[AMSET without the carriers' screening of phonons (r²SCAN's bands fitted to HSE06's, with spin-orbit coupling)] BaCu2GeTe4 (space group P3121), temperature: 600, bands: hse06, carriers: electrons, doping: 19: Seebeck coefficient calculated with AMSET at 600 K and an electron concentration of 10¹⁹ cm⁻³ = -369 μV K⁻¹, AMSET power factor at 600 K and optimal electron doping = 11.8 μW/(cm K²), AMSET-calculated best-axis power factor (PF) at 600 K, maximized over electron concentration = 14.4 μW/(cm K²), AMSET peak σS² along the most favourable axis divided by σS² along the least favourable axis at equal n-type doping and 600 K = 2.2, peak dimensionless figure of merit for electron carriers at 600 K with an assumed phonon thermal conductivity κ_ph = 0.56
[r²SCAN+U] MgV₂O₄ (space group I4₁/a), neutral vacant vanadium site (Va_{V}), V-rich: change in total magnetic moment = 1 μ_B